DFT results

When AlOCl [No. 59] is calculated with rev-vdW-DF2, the unit-cell volume (Z = 2) is 90.00 Å³.
When InB<sub>4</sub>NP<sub>4</sub> [No. 160] is calculated with GGA-PBEsol, the cell volume V (hexagonal axes) is 373.2 Å³ and the number of atoms in the cell is 30.
We ran PET-OMat-S (machine-learned potential) on Rb<sub>4</sub>ZrSe<sub>4</sub> [No. 215] and found that its volume of the unit cell (Z = 1) is 355.0 Å³.
When CaCO<sub>3</sub> [No. 12] is calculated with SevenNet-0 (machine-learned potential), the volume of the conventional unit cell (20 atoms) is 246.7 Å³.
When SnPb<sub>2</sub>S<sub>3</sub> [No. 71] is calculated with GGA-PBEsol, the unit cell volume is 298.6 Å³ and the number of formula units Z is 2.
When Ga<sub>3</sub>Nb<sub>12</sub>AsO<sub>36</sub> [No. 8] is calculated with r²SCANh, the unit cell volume (Z = 2) is 1280 Å³.
We ran HSE on Ca(SeCN)<sub>2</sub> [No. 15] and found that its conventional cell volume is 542.6 Å³ and its number of formula units Z is 4.
When GeZrN<sub>2</sub> [No. 187] is calculated with r²SCAN, the conventional cell volume (Z = 1) is 51.13 Å³.
When LiBiS<sub>2</sub> [No. 123] is calculated with revTPSS, the cell volume V is 85.77 Å³ and the number of atoms in the cell is 4.
We ran r²SCAN+U on CrNbVO<sub>6</sub> [No. 33] and found that its unit cell volume is 373.0 Å³ and its number of formula units Z is 4.
We ran r²SCAN on Na<sub>3</sub>B<sub>7</sub>O<sub>12</sub> [No. 219] and found that its cell volume V is 2020 Å³, its number of formula units Z is 8 and its volume per atom is 11.48 Å³.
When hexagonal-diamond Ge [P63/mmc] is calculated with rev-vdW-DF2, the unit cell volume (4 atoms) is 95.63 Å³.
We ran OFR2 on Si<sub>4</sub>GeC<sub>3</sub> [No. 215] and found that its unit cell volume (Z = 1) is 101.7 Å³.
When Cu<sub>2</sub>NBr [No. 187] is calculated with GGA-PBEsol, the volume of the unit cell is 190.1 Å³ and the number of atoms in the cell is 12.
When LaCu<sub>2</sub>SiAs [No. 107] is calculated with PET-OMAD-S (machine-learned potential), the cell volume V (10 atoms) is 171.9 Å³ and the volume per atom is 17.19 Å³.
We ran GGA-PBEsol on Tl [P63/mmc] and found that its conventional cell volume is 57.31 Å³ and its number of atoms in the cell is 2.
We ran r²SCAN+D4 on Fr2Cs3HBr4 [Cm] and found that its unit cell volume is 934.0 Å³ and its number of formula units Z is 2.
We ran r²SCAN+rVV10 on BaGaBi [No. 186] and found that its unit cell volume (Z = 2) is 201.9 Å³.
When Bi<sub>2</sub>Se<sub>2</sub>ICl [No. 156] is calculated with HSE06+D3, the unit cell volume is 394.9 Å³ and the number of formula units Z is 2.
We ran r²SCAN on SrY<sub>2</sub>O<sub>4</sub> [No. 227] and found that its unit cell volume (Z = 8) is 935.3 Å³.
We ran GGA-PBEsol on CsKBi<sub>3</sub> [No. 69] and found that its volume of the unit cell (40 atoms) is 1707 Å³.
When TiFe<sub>2</sub>C [No. 225] is calculated with MACE-MPA-0 (machine-learned potential), the unit-cell volume is 150.9 Å³ and the number of formula units Z is 4.
When AuXeF<sub>7</sub> [No. 1] is calculated with r²SCAN+D4, the unit-cell volume is 152.7 Å³ and the number of atoms in the cell is 9.
When LuMgV2O6 [P21] is calculated with r²SCAN+U, the cell volume V (Z = 2) is 205.8 Å³.
When TlBiHf2O6 [R3] is calculated with r²SCANh, the unit cell volume (hexagonal axes, 30 atoms) is 434.4 Å³.
We ran r²SCAN on Os<sub>5</sub>Pt [No. 12] and found that its unit-cell volume (12 atoms) is 170.5 Å³.
We ran SevenNet-0 (machine-learned potential) on Ta<sub>2</sub>Cr<sub>2</sub>MoFe [No. 12] and found that its cell volume is 173.7 Å³ and its number of atoms in the cell is 12.
When Hf<sub>2</sub>TiN<sub>2</sub>O [No. 139] is calculated with SevenNet-l3i5 (machine-learned potential), the conventional cell volume (12 atoms) is 133.1 Å³.
We ran r²SCAN on YSc<sub>2</sub>Be<sub>2</sub>P<sub>2</sub> [No. 166] and found that its unit cell volume (hexagonal axes) is 364.6 Å³, its number of atoms in the cell is 21 and its volume per atom is 17.36 Å³.
When AgCu [No. 123] is calculated with LDA, the unit cell volume (2 atoms) is 27.13 Å³.
When Ra<sub>2</sub>LuBiO<sub>6</sub> [No. 225] is calculated with GGA-PBEsol, the volume of the unit cell (Z = 4) is 630.7 Å³.
We ran revTPSS on pyrochlore Y2Ti2O7 [Fd-3m] and found that its unit cell volume is 1036 Å³ and its number of atoms in the cell is 88.